Calculated properties

Q: What does r2SCAN + SOC give for YScNi₂Sb₂ [Pm]?
A: The valence split off energy is 0.12 eV, the valence spin splitting is 0.00 meV, the conduction spin splitting is 0.00 meV and the conduction spin splitting coefficient α is 0.11 eV Å.

Task: estimate the r2SCAN + SOC result for rock-salt MgS.
Answer: valence split off energy 0.091 eV, valence spin splitting 0.00 meV, valence spin splitting coefficient α 0.00 eV Å, conduction spin splitting 0.00 meV and conduction spin splitting coefficient α 0.00 eV Å

Task: estimate the r2SCAN + SOC result for Li₂Po [Fm-3m].
Answer: valence split off energy 2.59 eV, valence spin splitting 0.00 meV, valence spin splitting coefficient α 0.00 eV Å, conduction spin splitting 0.00 meV and conduction spin splitting coefficient α 0.00 eV Å

Task: estimate the r2SCAN + SOC result for MgTiF₆ [Fm-3m].
Answer: valence split off energy 0.033 eV, valence spin splitting 0.00 meV, valence spin splitting coefficient α 0.00 eV Å, conduction split off energy 0.037 eV and conduction spin splitting 0.00 meV

Q: What does r2SCAN + SOC give for CuCd₂GaTe₄ [I-42m]?
A: The valence split off energy is 0.58 eV, the valence spin splitting is 0.00 meV, the valence spin splitting coefficient α is 0.06 eV Å and the conduction spin splitting is 0.00 meV.

Task: estimate the r2SCAN + SOC result for Ca₃PN [Pm-3m].
Answer: valence split off energy 0.031 eV, valence spin splitting 0.00 meV, valence spin splitting coefficient α 0.00 eV Å, conduction spin splitting 0.00 meV and conduction spin splitting coefficient α 0.00 eV Å

Task: estimate the r2SCAN + SOC result for Li₂ZrSe₃ [C2/m].
Answer: valence split off energy 0.44 eV, valence spin splitting 0.00 meV, valence spin splitting coefficient α 0.00 eV Å, conduction spin splitting 0.00 meV and conduction spin splitting coefficient α 0.00 eV Å

Task: estimate the r2SCAN + SOC result for NH4F [P-43m].
Answer: valence split off energy 0.058 eV, valence spin splitting 0.00 meV and conduction spin splitting 0.00 meV